DFT results

SnSi2O6 (C222)
functional: HSE06
volume of the conventional unit cell: 290.8 Å³
number of atoms in the cell: 18

lanthanum yttriate (R-3)
functional: PBEsol
cell volume (hexagonal axes, 30 atoms): 470.2 Å³

dicopper antimonide (P4/nmm)
functional: PBE
unit cell volume: 99.98 Å³
number of formula units Z: 2
volume per atom: 16.66 Å³

CoAl5 (P-3m1)
functional: PET-OMat-S (machine-learned potential)
unit cell volume (Z = 1): 90.17 Å³

ScHfPt4Si2 (Amm2)
functional: r2SCAN
conventional cell volume (16 atoms): 254.0 Å³

cubic trilithium bismuthide (Fm-3m)
functional: PET-OMat-S (machine-learned potential)
unit-cell volume: 304.0 Å³
number of formula units Z: 4
volume per atom: 19.00 Å³

tin dichloride (P-3m1)
functional: r2SCAN+rVV10
unit-cell volume: 88.79 Å³
number of atoms in the cell: 3

K4CdAs2 (R-3m)
functional: r2SCAN
unit cell volume (hexagonal axes, Z = 3): 807.2 Å³